At the r²SCAN+rVV10 level, Tl4UTe5 (I4/m) shows a field gradient Vzz (Tl) of -18.1 ×10²¹ V/m² and a field gradient's asymmetry (Tl) of 0.51.
According to r2SCAN, LaZnGa2 (No. 63) has a field gradient Vzz (La) of 4.77 ×10²¹ V/m², a field gradient's asymmetry (La) of 0.40, a quadrupole coupling size (La) of 23.7 MHz, a highest NQR line (La) of 5.00 MHz, a field gradient Vzz (Zn) of 1.30 ×10²¹ V/m² and a field gradient's asymmetry (Zn) of 0.19.
According to r2SCAN, UNbB4 (No. 191) has a field gradient Vzz (Nb) of 1.18 ×10²¹ V/m², a field gradient's asymmetry (Nb) of 0.00, a quadrupole coupling size (Nb) of 9.11 MHz, a highest NQR line (Nb) of 1.52 MHz, a field gradient Vzz (B) of 0.14 ×10²¹ V/m² and a field gradient's asymmetry (B) of 0.00.
At the r2SCAN level, AuZn3 (Pm-3n) shows a field gradient Vzz (Zn) of -3.68 ×10²¹ V/m², a field gradient's asymmetry (Zn) of 0.64, a quadrupole coupling size (Zn) of 10.9 MHz and a highest NQR line (Zn) of 3.05 MHz.
At the r²SCAN+rVV10 level, NbO2Br (Pnma) shows a field gradient Vzz (Nb) of -15.0 ×10²¹ V/m², a field gradient's asymmetry (Nb) of 0.93, a quadrupole coupling size (Nb) of 116 MHz, a highest NQR line (Nb) of 17.9 MHz, a field gradient Vzz (Br) of -25.4 ×10²¹ V/m² and a field gradient's asymmetry (Br) of 0.22.
According to r2SCAN, La2Pd6Ga (P-3m1) has a field gradient Vzz (La) of -3.95 ×10²¹ V/m², a field gradient's asymmetry (La) of 0.00, a quadrupole coupling size (La) of 19.7 MHz, a highest NQR line (La) of 4.22 MHz, a field gradient Vzz (Pd) of -12.0 ×10²¹ V/m² and a field gradient's asymmetry (Pd) of 0.66.
According to r2SCAN, Ag2BeSnS4 (No. 121) has a field gradient Vzz (Ag) of -7.57 ×10²¹ V/m², a field gradient's asymmetry (Ag) of 0.00, a field gradient Vzz (Be) of 0.008 ×10²¹ V/m², a field gradient's asymmetry (Be) of 0.00, a quadrupole coupling size (Be) of 0.011 MHz and a highest NQR line (Be) of 0.005 MHz.
According to r2SCAN, Y5Pd4Si6 (No. 71) has a field gradient Vzz (Pd) of 6.96 ×10²¹ V/m², a field gradient's asymmetry (Pd) of 0.40, a quadrupole coupling size (Pd) of 111 MHz and a highest NQR line (Pd) of 32.4 MHz.
According to r²SCAN+U, MnIn2PaO6 (No. 146) has a field gradient Vzz (Mn) of 1.74 ×10²¹ V/m², a field gradient's asymmetry (Mn) of 0.00, a quadrupole coupling size (Mn) of 13.9 MHz and a highest NQR line (Mn) of 4.16 MHz.
At the r2SCAN level, GdLuO3 (No. 62) shows a field gradient Vzz (Gd) of -21.3 ×10²¹ V/m², a field gradient's asymmetry (Gd) of 0.72, a quadrupole coupling size (Gd) of 654 MHz, a highest NQR line (Gd) of 354 MHz, a field gradient Vzz (Lu) of 11.6 ×10²¹ V/m² and a field gradient's asymmetry (Lu) of 0.50.
At the r2SCAN level, BaNiUS4 (No. 2) shows a field gradient Vzz (Ba) of -8.81 ×10²¹ V/m², a field gradient's asymmetry (Ba) of 0.27, a quadrupole coupling size (Ba) of 50.3 MHz, a highest NQR line (Ba) of 25.5 MHz, a field gradient Vzz (Ni) of -5.59 ×10²¹ V/m² and a field gradient's asymmetry (Ni) of 0.68.
At the r2SCAN level, Ca2Ag7 (No. 63) shows a field gradient Vzz (Ca) of 1.28 ×10²¹ V/m², a field gradient's asymmetry (Ca) of 0.40, a quadrupole coupling size (Ca) of 1.26 MHz and a highest NQR line (Ca) of 0.266 MHz.
At the r2SCAN level, Mg2Pt9In (No. 123) shows a field gradient Vzz (Mg) of -0.04 ×10²¹ V/m², a field gradient Vzz (In) of 1.36 ×10²¹ V/m², a field gradient's asymmetry (In) of 0.00, a quadrupole coupling size (In) of 25.3 MHz and a highest NQR line (In) of 4.22 MHz.
According to r2SCAN, Sr2Pd5P2 (No. 123) has a field gradient Vzz (P) of 6.80 ×10²¹ V/m² and a field gradient's asymmetry (P) of 0.00.
At the r²SCAN+rVV10 level, NaAg2Br3 (I4/mmm) shows a field gradient Vzz (Na) of 0.148 ×10²¹ V/m², a field gradient's asymmetry (Na) of 0.00, a quadrupole coupling size (Na) of 0.373 MHz, a highest NQR line (Na) of 0.186 MHz, a field gradient Vzz (Ag) of -0.42 ×10²¹ V/m² and a field gradient's asymmetry (Ag) of 0.00.
At the r2SCAN level, BaPd4BiAs2 (No. 123) shows a field gradient Vzz (Ba) of -6.52 ×10²¹ V/m², a field gradient's asymmetry (Ba) of 0.00, a quadrupole coupling size (Ba) of 37.2 MHz, a highest NQR line (Ba) of 18.6 MHz, a field gradient Vzz (Bi) of 8.23 ×10²¹ V/m² and a field gradient's asymmetry (Bi) of 0.00.
According to r²SCAN+U, CaNiTi(PO4)3 (No. 161) has a field gradient Vzz (P) of 1.51 ×10²¹ V/m² and a field gradient's asymmetry (P) of 0.67.
At the r2SCAN level, Ce6CdSi2S14 (P3) shows a field gradient Vzz (Cd) of 0.91 ×10²¹ V/m² and a field gradient's asymmetry (Cd) of 0.00.
At the r²SCAN+rVV10 level, TaOI2 (No. 12) shows a field gradient Vzz (Ta) of -62.8 ×10²¹ V/m², a field gradient's asymmetry (Ta) of 0.20, a quadrupole coupling size (Ta) of 4815 MHz, a highest NQR line (Ta) of 1028 MHz, a field gradient Vzz (O) of -1.79 ×10²¹ V/m² and a field gradient's asymmetry (O) of 0.05.
At the r²SCAN+rVV10 level, Rb3Sc3PaTe8 (R-3m) shows a field gradient Vzz (Rb) of -3.82 ×10²¹ V/m², a field gradient's asymmetry (Rb) of 0.60, a quadrupole coupling size (Rb) of 12.3 MHz, a highest NQR line (Rb) of 6.53 MHz, a field gradient Vzz (Sc) of -0.31 ×10²¹ V/m² and a field gradient's asymmetry (Sc) of 0.63.
According to r2SCAN, Sc5Al2Te2 (No. 64) has a field gradient Vzz (Al) of 0.88 ×10²¹ V/m², a field gradient's asymmetry (Al) of 0.30, a quadrupole coupling size (Al) of 3.10 MHz, a highest NQR line (Al) of 0.915 MHz, a field gradient Vzz (Te) of -3.89 ×10²¹ V/m² and a field gradient's asymmetry (Te) of 0.63.
At the r²SCAN+rVV10 level, Ba2AgGaN (No. 11) shows a field gradient Vzz (Ag) of 13.1 ×10²¹ V/m², a field gradient's asymmetry (Ag) of 0.22, a field gradient Vzz (Ga) of -17.1 ×10²¹ V/m², a field gradient's asymmetry (Ga) of 0.37, a quadrupole coupling size (Ga) of 70.9 MHz and a highest NQR line (Ga) of 36.3 MHz.
According to r2SCAN, MgAg2Ga5 (Pbam) has a field gradient Vzz (Mg) of -1.50 ×10²¹ V/m², a field gradient's asymmetry (Mg) of 0.41, a quadrupole coupling size (Mg) of 7.24 MHz, a highest NQR line (Mg) of 2.10 MHz, a field gradient Vzz (Ag) of -4.75 ×10²¹ V/m² and a field gradient's asymmetry (Ag) of 0.28.
At the r2SCAN level, BaNiCuAs2 (No. 119) shows a field gradient Vzz (As) of 4.91 ×10²¹ V/m², a field gradient's asymmetry (As) of 0.46, a quadrupole coupling size (As) of 36.9 MHz and a highest NQR line (As) of 19.1 MHz.
According to r2SCAN, Sn2AsS (No. 166) has a field gradient Vzz (S) of -1.37 ×10²¹ V/m², a field gradient's asymmetry (S) of 0.00, a quadrupole coupling size (S) of 2.29 MHz and a highest NQR line (S) of 1.15 MHz.
At the r2SCAN level, Pb2CuPaS5 (Cmc21) shows a field gradient Vzz (Cu) of 3.85 ×10²¹ V/m², a field gradient's asymmetry (Cu) of 0.93, a quadrupole coupling size (Cu) of 20.5 MHz, a highest NQR line (Cu) of 11.6 MHz, a field gradient Vzz (Pa) of 22.9 ×10²¹ V/m² and a field gradient's asymmetry (Pa) of 0.28.
At the r2SCAN level, Ti3Ga2Al3 (Pmmm) shows a field gradient Vzz (Ga) of -5.53 ×10²¹ V/m², a field gradient's asymmetry (Ga) of 0.67, a quadrupole coupling size (Ga) of 22.8 MHz and a highest NQR line (Ga) of 12.2 MHz.
According to r²SCAN+U, KNa2CrO4 (No. 23) has a field gradient Vzz (O) of -4.25 ×10²¹ V/m², a field gradient's asymmetry (O) of 0.90, a quadrupole coupling size (O) of 2.63 MHz and a highest NQR line (O) of 0.706 MHz.
At the r2SCAN level, Pd2Ag (No. 12) shows a field gradient Vzz (Ag) of -1.54 ×10²¹ V/m² and a field gradient's asymmetry (Ag) of 0.60.
According to r²SCAN+U, NiV(BO3)2 (No. 2) has a field gradient Vzz (Ni) of -1.27 ×10²¹ V/m², a field gradient's asymmetry (Ni) of 0.27, a quadrupole coupling size (Ni) of 4.97 MHz, a highest NQR line (Ni) of 2.52 MHz, a field gradient Vzz (V) of 9.46 ×10²¹ V/m² and a field gradient's asymmetry (V) of 0.35.
At the r2SCAN level, ScRuB4 (No. 55) shows a field gradient Vzz (Sc) of 1.19 ×10²¹ V/m², a field gradient's asymmetry (Sc) of 0.91, a quadrupole coupling size (Sc) of 6.31 MHz, a highest NQR line (Sc) of 1.23 MHz, a field gradient Vzz (Ru) of 3.67 ×10²¹ V/m² and a field gradient's asymmetry (Ru) of 0.73.
According to r²SCAN+rVV10, Ag2HgGeTe2S2 (No. 5) has a field gradient Vzz (Ag) of -8.03 ×10²¹ V/m² and a field gradient's asymmetry (Ag) of 0.53.